Compound, Space group, Functional, Largest unsigned sphere-projected magnetic moment among chromium sites [Bohr magnetons]
BaCl8CrSn2, P-1, HSE, 3.48